Computed values

According to r²SCAN+rVV10, cubic titanium carbide (100) grown on rhombohedral NaScO2(10-14) has a shortest distance across of 2.03 Å and an interface dipole of 1.08 eV.

According to r²SCAN, VSe (space group P-6m2) (on the lattice of TiSe) has a density of states within about 0.2 eV of the Fermi level of 1.034 states/eV per atom and a mean Fermi velocity of 2.626 10⁵ m/s.

According to r²SCAN, cubic CdO2 (space group Pa-3) has an energy of formation of -0.7 eV per atom.

At the r²SCAN with HSE06 band edges level, a Cu antisite on the Lu site in SrLuCuS3 (space group Cmcm) (remark: further charges may be stable) shows a unpaired electrons (charge -1) of 1 and a unpaired electrons (charge -2) of 0.00.